Simulation summary

hexagonal KTlO2 (potassium thallium oxide) in P63/mmc was studied in PBEsol (remark: without LO-TO splitting), where its ω_max(Γ) equals 425 1/cm. stibioclaudetite (SbAsO3) in P21/c was studied in r2SCAN+rVV10 (remark: without LO-TO splitting), where its ω_max(Γ) equals 807 1/cm. Within HSE06, tetragonal BeHgGeS4 in I-4 (remark: without LO-TO splitting) is found to have an ω_max(Γ) of 545 1/cm. hexagonal CaCdOSe in P63mc was studied in MACE-MPA-0 (machine-learned potential) (remark: without LO-TO splitting), where its ω_max(Γ) equals 508 1/cm. Within PET-OMAD-S (machine-learned potential), monoclinic Ag2GeS3 in Cc (+0.5% biaxial strain parallel to (010)) (remark: without LO-TO splitting) is found to have an ω_max(Γ) of 398 1/cm. ZnAl2S4 in P-42m was studied in MACE-MPA-0 (machine-learned potential) (remark: without LO-TO splitting), where its ω_max(Γ) equals 447 1/cm. tetragonal BaU2O7 (barium uranium oxide) in I41/amd was studied in r²SCAN (remark: without LO-TO splitting), where its ω_max(Γ) equals 742 1/cm. orthorhombic VFeRhPt intermetallic in Pmmm was studied in PET-OMat-S (machine-learned potential) (remark: without LO-TO splitting), where its ω_max(Γ) equals 222 1/cm.